DFT results

| formula | symmetry | theory | result |
|---|---|---|---|
| AlVO4 (aluminum orthovanadate) | I-4 | r2SCAN meta-GGA | strongest infrared line 906 cm-1; strongest infrared line's intensity 3671 km/mol; total infrared intensity 6675 km/mol; highest polar longitudinal frequency 1075 cm-1 |
| CaNbO3 | Pnma | r2SCAN meta-GGA | unscreened plasma energy of free electrons 4.05 eV; least unscreened plasma energy over polarisations 3.87 eV; lowest plasmon 2.09 eV; width of clear window above plasmon 2.73 eV; plasmonic quality −ε1/ε2 at 633 nm 1.0; sunlight absorbed by an opaque piece 48 % |
| Y3Ni2Zn4 | C2/m | r2SCAN meta-GGA | unscreened plasma energy of free electrons 4.47 eV; least unscreened plasma energy over polarisations 3.91 eV; lowest plasmon 13.08 eV; plasmonic quality −ε1/ε2 at 633 nm 0.65; sunlight absorbed by an opaque piece 32 %; daylight through a 10 nm film 32 % |
| TaTiSi2 | Amm2 | r2SCAN meta-GGA | density of states within about 0.2 eV of the Fermi level 0.527 states/eV per atom; mean Fermi velocity 4.176 10⁵ m/s; Drude plasma energy (mean over directions) 4.447 eV; resistivity times mean free path, ρλ (mean over directions) 12.46 10⁻¹⁶ Ω m² |